Calculated properties

r²SCAN+U gives hexagonal CoLi$_8$O$_6$ (P6$_3$cm) a vibrational entropy (50 K) of 4 J/(mol K), a vibrational entropy (100 K) of 30 J/(mol K), a vibrational entropy (200 K) of 118 J/(mol K), a vibrational entropy (298 K) of 212 J/(mol K), a vibrational entropy (600 K) of 429 J/(mol K) and a vibrational entropy (1000 K) of 609 J/(mol K). r²SCAN gives Sc6GeSb2Te3 (C2/m) an energy above hull of 17 meV/atom, a cohesive energy of 4.56 eV/atom, a states at Fermi level of 0.41 per eV per atom, an unenhanced Sommerfeld coefficient of 11.8 mJ/(mol K²), a density of 5.39 g/cm³ and a formation energy with spin-orbit coupling of -1.227 eV/atom. r²SCAN gives tetragonal PbAu$_3$Pd$_4$ (I4/mmm) an energy above hull of 19 meV/atom, a cohesive energy of 3.87 eV/atom, a states at Fermi level of 0.39 per eV per atom, an unenhanced Sommerfeld coefficient of 7.36 mJ/(mol K²), a density of 15.03 g/cm³ and a formation energy with spin-orbit coupling of -0.175 eV/atom. r²SCAN gives orthorhombic FeLuB$_4$ (Pbam) an energy above hull of 0.0 meV/atom, a cohesive energy of 6.25 eV/atom, a states at Fermi level of 0.19 per eV per atom, an unenhanced Sommerfeld coefficient of 2.64 mJ/(mol K²) and a density of 8.31 g/cm³. r²SCAN predicts that monoclinic Pt$_4$PdB (C2/c) has an energy above hull of 22 meV/atom, a cohesive energy of 5.66 eV/atom, a states at Fermi level of 0.67 per eV per atom, an unenhanced Sommerfeld coefficient of 9.42 mJ/(mol K²), a density of 17.24 g/cm³ and a formation energy with spin-orbit coupling of -0.133 eV/atom. PBEsol gives B2CSe (I-42d) an entropy at 298.15 K of 41.80 J/(mol K). r²SCAN+U gives tetragonal CrGaBr$_2$F (P4/mmm) an energy above hull of 107 meV/atom, a states at Fermi level of 0.09 per eV per atom, an unenhanced Sommerfeld coefficient of 1.10 mJ/(mol K²) and a density of 4.35 g/cm³. r²SCAN+rVV10 predicts that amorphous B$_{0.55}$C$_{0.28}$N$_{0.17}$ (2.530 g/cc) (remark: a learned potential made the glass) has a vibrational entropy at 300 K of 0.758 k_B per atom and a zero-point energy of 140 meV/atom. r²SCAN predicts that hexagonal MnZr$_3$Hf$_3$Te$_2$ (P$\bar{6}$2m) has an energy above hull of 99 meV/atom, a cohesive energy of 5.30 eV/atom, a states at Fermi level of 0.55 per eV per atom, an unenhanced Sommerfeld coefficient of 11.70 mJ/(mol K²), a density of 9.77 g/cm³ and a formation energy with spin-orbit coupling of -0.412 eV/atom. PBEsol+DMFT predicts that hexagonal TiS (P6$_3$/mmc) (uniaxially strained by -1.2% along [1$\bar{1}$00]) has an electronic heat capacity coefficient γ of 4.154 mJ/(mol K²). r²SCAN+rVV10 gives monoclinic ordered ZnTe$_{0.5}$Se$_{0.5}$ (Cm) an isochoric heat capacity (50 K) of 18.6 J/(mol K), an isochoric heat capacity (100 K) of 35.0 J/(mol K), an isochoric heat capacity (200 K) of 45.2 J/(mol K), an isochoric heat capacity (298 K) of 47.6 J/(mol K), an isochoric heat capacity (600 K) of 49.4 J/(mol K) and an isochoric heat capacity (1000 K) of 49.6 J/(mol K). r²SCAN+rVV10 predicts that amorphous Ta$_{0.75}$Ba$_{0.13}$Ge$_{0.12}$O$_{2.25}$ (remark: a learned potential made the glass) has a vibrational entropy at 300 K of 2.54 k_B per atom and a zero-point energy of 70.5 meV/atom. PBEsol+DMFT predicts that Hf2ZrCr3N6 (P-62m) (on the lattice of Hf2ZrMo3N6) has an electronic heat capacity coefficient γ of 24.67 mJ/(mol K²). r²SCAN gives orthorhombic IrInBa$_4$O$_8$ (Cmmm) an isochoric heat capacity (50 K) of 80 J/(mol K), an isochoric heat capacity (100 K) of 169 J/(mol K), an isochoric heat capacity (200 K) of 259 J/(mol K), an isochoric heat capacity (298 K) of 298 J/(mol K), an isochoric heat capacity (600 K) of 335 J/(mol K) and an isochoric heat capacity (1000 K) of 343 J/(mol K). PBEsol+DMFT predicts that tetragonal RhCaSiN (P4/nmm) has an electronic heat capacity coefficient γ of 0.840 mJ/(mol K²). r²SCAN predicts that Rh3PdPt4 (I4/mmm) has an energy above hull of 15 meV/atom, a cohesive energy of 5.41 eV/atom, a states at Fermi level of 1.44 per eV per atom, an unenhanced Sommerfeld coefficient of 27.20 mJ/(mol K²), a density of 16.85 g/cm³ and a formation energy with spin-orbit coupling of -0.026 eV/atom.